Within r2SCAN+rVV10, GdAsTe (Pnma, No. 62) is found to have a V<sub>zz</sub> at the Gd nucleus of -1.26 ×10²¹ V/m², a η of the EFG at Gd of 0.31, an absolute value of eQV_zz/h at the gadolinium nucleus of 38.6 MHz, a frequency of the uppermost Gd NQR line of 19.6 MHz, a V<sub>zz</sub> at the As nucleus of -28.2 ×10²¹ V/m² and a η of the EFG at As of 0.35. Within r2SCAN, Ag<sub>2</sub>Mg<sub>9</sub>Sr<sub>3</sub> (Immm, No. 71) is found to have a V<sub>zz</sub> at the Ag nucleus of -4.69 ×10²¹ V/m² and a η of the EFG at Ag of 0.82. CaCrZr2N4 (Cmcm) was studied in r2SCAN, where its V<sub>zz</sub> at the Ca nucleus equals -1.59 ×10²¹ V/m², its η of the EFG at Ca equals 0.99, its absolute value of eQV_zz/h at the calcium nucleus equals 1.56 MHz, its frequency of the uppermost Ca NQR line equals 0.300 MHz, its V<sub>zz</sub> at the Cr nucleus equals -2.31 ×10²¹ V/m² and its η of the EFG at Cr equals 0.75. C<sub>11</sub>H<sub>4</sub>F<sub>3</sub>NS (P-1, No. 2) was studied in r2SCAN+rVV10, where its V<sub>zz</sub> at the N nucleus equals -7.84 ×10²¹ V/m², its η of the EFG at N equals 0.17, its absolute value of eQV_zz/h at the nitrogen nucleus equals 3.87 MHz, its frequency of the uppermost N NQR line equals 3.07 MHz, its V<sub>zz</sub> at the S nucleus equals 19.0 ×10²¹ V/m² and its η of the EFG at S equals 0.92.